## hexagonal Al4Sc5 in P63/mcm, No. 193
r2SCAN results
V/N: 20.4 Å³/atom

## cubic HfCaF6
r2SCAN results
energy offset between the first and second valence bands: 0.00 eV

## monoclinic YNaRbCl5 in C2/c, No. 15
HSE06 results
computed band gap Eg: 6.26 eV

## BaNdMn2O6 in P4/mmm
r2SCAN+U results
remark: 4f levels left out
M_tot (excl. 4f): 7 μB per formula unit
magnetisation excluding the 4f contribution: 0.69 T
percent spin polarization at the Fermi level excluding 4f moments: 100

## YRh4B4 in P42/n
r2SCAN results
Y 4d partial density of states at the Fermi level per eV per Y atom: 0.30
Rh 4d partial density of states at the Fermi level per eV per Rh atom: 0.31
B 2p partial density of states at the Fermi level per eV per B atom: 0.12

## Pt/Ga2AsSb(110)
r2SCAN with HSE06 band edges results
remark: this method failed a lab check: a barrier's change between two contacts on one III–V crystal; this method failed a lab check: a barrier's change between two nitrides or other such compounds on Si or Ge
electron injection barrier: 0.16 eV
hole injection barrier: 0.25 eV

## β-Si3N4 in P63/m, Mg on Si's site next to Ti on Si's site
PBE0 results
remark: some electrons of Mg_Si–Ti_Si(-3) may be the host's own
pairing energy (> 0 is attractive) for Mg_Si[2−] + Ti_Si[−] ⇌ (Mg_Si–Ti_Si)[3−]: -1.20 eV

## K3OsO4(OH)2 in P21/m
r2SCAN results
Curie–Weiss temperature: 0.82 K